| formula | symmetry | system | theory | result |
|---|---|---|---|---|
| (100) Ru<sub>2</sub>Ir<sub>3</sub>Co<sub>2</sub> surface | C2/m, no. 12 | 8.7 Å thick layer | PBEsol+DMFT | electronic specific heat coefficient 52.192 mJ/(mol K²) |
| Pr2B4O8ICl | P1 | - | r2SCAN+rVV10, harmonic, at constant volume | harmonic heat capacity C<sub>V</sub> at 298 K (r2SCAN) 256 J/(mol K) |